DFT results

Q: What does r²SCAN give for AgPd5Ge [P4/mmm]?
A: The hull distance is 27 meV per atom, the cohesive energy is 4.15 eV/atom, the density of states at the Fermi level is 0.36 per eV per atom, the unrenormalised electronic heat capacity coefficient is 5.88 mJ/(mol K²) and the mass density is 10.65 g/cm³.

Q: What does PBEsol+DMFT give for ordered NbAs0.5P0.5 [R3m]?
A: The Sommerfeld parameter γ is 4.260 mJ/(mol K²).